Simulation summary

At the MACE-MPA-0 (machine-learned potential) level, ZrAg5 (P4/mmm) shows a unit cell volume of 112.7 Å³ and a number of atoms in the cell of 6.

At the optB88-vdW level, In2AlBAs4 (Amm2) shows a unit cell volume (16 atoms) of 378.7 Å³.

At the r²SCAN+rVV10 level, tetragonal Ba₂GaIrN (P4/mmm, #123) shows a unit cell volume of 127.3 Å³ and a number of atoms in the cell of 5.

According to r2SCAN, trigonal Ba₃S₂Se (P-3m1, #164) has a unit cell volume (6 atoms) of 205.5 Å³.

At the r²SCAN+rVV10 level, Mg2PdO4 (P4122) shows a unit cell volume (28 atoms) of 302.4 Å³ and a volume per atom of 10.80 Å³.

At the PET-OMat-S+D3(BJ) (machine-learned potential) level, sinoite (disilicon dinitride oxide) shows a unit cell volume (20 atoms) of 237.5 Å³ and a volume per atom of 11.87 Å³.

At the r2SCAN level, NiAs-type iron monoantimonide (P6₃/mmc, #194) shows a unit cell volume of 73.84 Å³ and a number of atoms in the cell of 4.

At the PET-MAD-S 1.6+D3(BJ) (machine-learned potential) level, orthorhombic Br₃F (Cmc2₁, #36) shows a unit cell volume (Z = 4) of 439.3 Å³.